Computed values

Formula	Symmetry	System	Method	Result
TaCoRu₂	P4/mmm	-	DFT-r2SCAN	hull distance 98 meV per atom; cohesive energy 6.49 eV/atom; density of states at the Fermi level 0.92 per eV per atom; bare linear specific-heat coefficient γb 8.64 mJ/(mol K²); mass density 13.3 g/cm3; E_form (SOC) -0.173 eV/atom
Y₃Mg₂In	P3̄m1	-	DFT-r2SCAN	hull distance 0.0 meV per atom; cohesive energy 3.35 eV/atom; density of states at the Fermi level 0.79 per eV per atom; bare linear specific-heat coefficient γb 11.16 mJ/(mol K²); mass density 4.40 g/cm3
Ce₅CmN₆	C2/m	-	DFT-r2SCAN	hull distance 4 meV per atom; cohesive energy 6.04 eV/atom; density of states at the Fermi level 0.89 per eV per atom; bare linear specific-heat coefficient γb 2.51 ×10⁻⁴ k_B/K per atom; mass density 8.76 g/cm3; total magnetization 3.71 μB per formula unit
Ti₂TaGe₆	C222	-	PBEsol+DMFT	γ 7.425 mJ/(mol K²)
VWCN	P3m1	+0.8% uniaxial strain along [11-20]	PBEsol+DMFT	γ 1.856 mJ/(mol K²)
YPt₅Al	P4/mmm	-	DFT-r2SCAN	hull distance 65 meV per atom; cohesive energy 6.09 eV/atom; density of states at the Fermi level 0.53 per eV per atom; bare linear specific-heat coefficient γb 8.82 mJ/(mol K²); mass density 15.37 g/cm3; E_form (SOC) -0.877 eV/atom
Ni₄PdZn₅	P4/mmm	-	DFT-r2SCAN	hull distance 18 meV per atom; cohesive energy 3.31 eV/atom; density of states at the Fermi level 0.43 per eV per atom; bare linear specific-heat coefficient γb 10.1 mJ/(mol K²); mass density 9.22 g/cm3
Pd₂AgSn	Fm3̄m	-	PBEsol+DMFT	γ 3.264 mJ/(mol K²)
K₃SrCe₂S₆	C2/m	-	r²SCAN+rVV10	hull distance 0.0 meV per atom; cohesive energy 4.73 eV/atom; density of states at the Fermi level 0.90 per eV per atom; bare linear specific-heat coefficient γb 25.3 mJ/(mol K²); mass density 3.38 g/cm3
SrInSn₄	Immm	-	DFT-r2SCAN	hull distance 46 meV per atom; cohesive energy 3.14 eV/atom; density of states at the Fermi level 0.38 per eV per atom; bare linear specific-heat coefficient γb 5.34 mJ/(mol K²); mass density 6.36 g/cm3; E_form (SOC) -0.271 eV/atom
BaCa₂Au₆	Immm	-	DFT-r2SCAN	hull distance 73 meV per atom; cohesive energy 3.68 eV/atom; density of states at the Fermi level 0.25 per eV per atom; bare linear specific-heat coefficient γb 5.31 mJ/(mol K²); mass density 10.42 g/cm3; E_form (SOC) -0.694 eV/atom
Ti₂Co₂H	Cmce	-	a learned potential, quasi-harmonic to first order, at constant pressure, without any electrons' part, on a structure that the potential relaxed and DFT didn't	Cp at 300 K (MLIP) 99.0 J/(mol K)